r2SCAN+rVV10 predicts that KLaSiSe4 (space group P21, monoclinic) (absolute temperature 600 K) has a median free path (heat carriers) of 6.0 nm, a median speed (heat carriers) of 1.6 km/s and a median lifetime (heat carriers) of 3.4 ps.
PBEsol gives AgCu2InBi2 (space group P-4m2, tetragonal) a calculated band gap of 0.00 eV.
r2SCAN+U gives FrCr(CO3)2 (space group R-3, rhombohedral) a magnetic moment of 0.30 μB/atom.
r2SCAN+U gives Ni3OF5 (space group Pmn21) a mean Bader charge (Ni) of 1.52 e, a mean Bader charge (O) of -0.79 e and a mean Bader charge (F) of -0.75 e.